Calculated properties

SnCd2HgS4 (I-4) by GGA-PBEsol → unit-cell volume (16 atoms) 427.8 Å³
GaAl2As2P (P3m1) by GGA-PBEsol → unit-cell volume (Z = 1) 131.7 Å³, volume per atom 21.95 Å³
tetragonal CsAgCl2 by r²SCAN → unit-cell volume (Z = 2) 252.4 Å³
Rb2ThUO6 (Fm-3m) by r²SCAN → unit-cell volume (40 atoms) 686.8 Å³, volume per atom 17.17 Å³